DFT (PBEsol) run on orthorhombic SrSnZnSb2 (space group No. 36) (remark: doubtful: it relaxed to a cell whose proportions differ from the given one's by over 8%) finished: unit-cell volume = 563.0 Å³, number of atoms in the cell = 20
DFT (r2SCAN) run on rhombohedral Cs2Fe2AuO3 (space group No. 155) finished: volume of the unit cell (hexagonal axes, 24 atoms) = 547.4 Å³
DFT (LDA) run on Ga2TeS4 (space group C2/m) finished: unit cell volume = 305.0 Å³, number of formula units Z = 2
DFT (r2SCAN) run on tetragonal Mn4As3 (space group No. 119) finished: cell volume V (Z = 2) = 248.6 Å³
DFT (r2SCAN) run on tetragonal Na4CuAu (space group No. 97) finished: cell volume V (Z = 2) = 289.6 Å³, volume per atom = 24.13 Å³
rVV10 run on trigonal Hf2ZrSe4Te2 (space group No. 156) finished: unit cell volume (Z = 1) = 249.2 Å³, volume per atom = 27.69 Å³
DFT (r2SCAN) run on orthorhombic RuCoNiCu2Al5 (space group No. 38) finished: volume of the conventional unit cell (Z = 2) = 249.1 Å³
MACE-MPA-0 (machine-learned potential) run on tetragonal La2Ti2O5Te (space group No. 123) finished: unit cell volume (10 atoms) = 160.5 Å³, volume per atom = 16.05 Å³
hybrid DFT (HSE06) run on monoclinic NiCu11Ge3Sb (space group No. 11) finished: conventional cell volume = 418.6 Å³, number of atoms in the cell = 32
vdW-DF-cx run on orthorhombic zirconium(IV) silicate (space group No. 65) finished: cell volume V (Z = 2) = 125.0 Å³, volume per atom = 10.41 Å³
DFT (PBEsol) run on B2 LuZn (space group Pm-3m) finished: cell volume V (2 atoms) = 40.52 Å³, volume per atom = 20.26 Å³
DFT (r2SCAN) run on monoclinic Lu(OH)Se (space group No. 11) finished: volume of the conventional unit cell (8 atoms) = 126.8 Å³
r2SCAN+rVV10 run on YZn3Ni2 (space group Cmmm) finished: unit cell volume (12 atoms) = 178.7 Å³, volume per atom = 14.89 Å³
PET-OMat-S (machine-learned potential) run on NiAs-type SnCu (space group P63/mmc) finished: unit-cell volume = 77.63 Å³, number of formula units Z = 2, volume per atom = 19.41 Å³
hybrid DFT (HSE06) run on tetragonal Ca2Zn7Al (space group No. 115) finished: unit cell volume = 194.7 Å³, number of atoms in the cell = 10, volume per atom = 19.47 Å³
DFT (PBE) run on Bi2CoAlO6 (space group P4/mmm) finished: conventional cell volume (10 atoms) = 109.3 Å³, volume per atom = 10.93 Å³